DFT results

- ordered HgS0.5Se0.5 in No. 186: PET-OMAD-S (machine-learned potential) volume 27.0 Å³/atom
- yttrium nickel cobalt oxide (Y2NiCoO6) in No. 14: r²SCAN+U and HSE06 electronic permittivity 6.89, ionic permittivity 10.0, refractive index 2.62, birefringence 0.090, reflectance below the gap 0.201, electronic polarisability 16.9 Å³ per formula unit